First-principles data

crystal & space group & system & method & remark & formation enthalpy [eV/atom] & lab value \\
\hline
Ni5Ir2Zn & Fmm2 & - & r2SCAN & - & -0.04 & - \\
RhPt3Bi8 & P2/m & - & r²SCAN+rVV10 & - & -0.26 & - \\
orthorhombic antiperovskite Sr3SiO & - & non-spin-polarized & HSE06 & - & -1.30 & - \\
ZnGa5 & Cmmm & - & SevenNet-0 (machine-learned potential) & doubtful: it relaxed to a cell whose proportions differ from the given one's by over 8% & 0.04 & - \\
Gd2H4Se & R-3m & - & r2SCAN & - & -1.10 & - \\
V2NiPtSi2 & Pmn2_1 & - & r2SCAN & - & -0.69 & - \\
TaTi3Ru4Ni4Pt4 & Immm & - & PBEsol & - & -0.55 & - \\
calcium-ferrite-type CaCo2O4 & - & - & r2SCAN & - & -1.91 & - \\
Hf4RhAg & P4/mmm & - & PBEsol & - & -0.37 & - \\
D022 MoNi3 & - & - & r2SCAN & - & -0.03 & - \\
Cu2In & I4/mmm & - & r2SCAN & - & 0.03 & Cu2In (η, P63/mmc): formation enthalpy = -24 kJ/mol, or -0.0829 eV/atom \\
MgAu2GeS4 & I-4 & - & r2SCAN & - & -0.49 & - \\